* KRb2Ag3O6 (C2/m, #12): r2SCAN theoretical smallest direct gap 1.215 eV
* Cu2ZnGeTe4 (I-4), -0.5% biaxial strain in the (110) plane: HISS theoretical smallest direct gap 1.274 eV, energy relative to the unstrained cell 0.468 meV/atom, mean in-plane stress, positive in tension -0.554 GPa
* WAlO4 (C2/m, #12): HSE06 theoretical smallest direct gap 2.403 eV
* ordered In0.2Ga0.8P0.2As0.8 (R3m, #160), 2 GPa: HSE06 theoretical smallest direct gap 1.100 eV
* B3PAsSb (P3m1, #156), -2.25% equibiaxial strain in (0001), other strain components zero: r²SCAN0 theoretical smallest direct gap 3.362 eV
* Mg2PtO4 (Pbam, #55): r2SCAN theoretical smallest direct gap 2.474 eV
* BeHg2Zn2Te5 (R3m, #160): MGGAC theoretical smallest direct gap 1.593 eV
* ordered Sn0.6Ge0.4S2 (P-3m1, #164), -2.4% equibiaxial strain in (0001), other strain components zero: DSH theoretical smallest direct gap 2.142 eV
* LuSc3O6 (R3, #146), constrained to the LaSc3O6 lattice: DD-r²SCANH theoretical smallest direct gap 6.853 eV
* beta-Al2TiO5 (Cmcm), +0.75% biaxial strain in the (100) plane: DD-r²SCANH theoretical smallest direct gap 6.196 eV
* CsAcSeTe (R3m, #160), -0.8% [0001] uniaxial strain: HSE06 theoretical smallest direct gap 3.058 eV, energy relative to the unstrained cell 0.296 meV/atom, uniaxial stress, positive in tension -0.278 GPa
* tetragonal silicon disulfide, +0.75% [110] uniaxial strain: HSE12s theoretical smallest direct gap 4.433 eV
* Ag3InP2O8 (C2/m, #12), (001) plane strained biaxially by +3%: r2SCAN theoretical smallest direct gap 1.895 eV
* CaSi2O5 (C2/c), on the lattice of CaGe2O5: M06 theoretical smallest direct gap 6.600 eV
* ordered Ba3Mg0.5Zn0.5Se4 (R32, #155): HSE06 theoretical smallest direct gap 2.735 eV
* MgCdHgTe3 (P3m1, #156): HSE06@PBE theoretical smallest direct gap 1.079 eV
* TiClI3 (P63mc, #186), 3 GPa: rVV10 theoretical smallest direct gap 1.312 eV
* tetragonal barium peroxide, shear strain of +1.2% between the [001] and [110] directions: PBEsol0 theoretical smallest direct gap 4.440 eV
* Bi2PbO5 (Cmc21, #36): HSE06 theoretical smallest direct gap 2.428 eV, median energy of the optical transitions 7.163 eV
* CsCoC4O4 (I-4), -1% biaxial strain in the (001) plane: DD-r²SCANH theoretical smallest direct gap 6.872 eV